Calculated properties

calcium rhodium hydride Ca₂Rh₂H₅ (P4/mmm) | isotropic Eliashberg theory in r²SCAN | superconducting temperature by isotropic Eliashberg theory in r2SCAN 0.0 K
Th3ScPb3Bi (R3m) | isotropic Eliashberg theory in r²SCAN | superconducting temperature by isotropic Eliashberg theory in r2SCAN 0.0 K
Ru-Be compound RuBe₃ (P6₃/mmc) | isotropic Eliashberg theory in r²SCAN | superconducting temperature by isotropic Eliashberg theory in r2SCAN 6.0 K
LaAuCd (P-62m) | isotropic Eliashberg theory in r²SCAN | superconducting temperature by isotropic Eliashberg theory in r2SCAN 1.2 K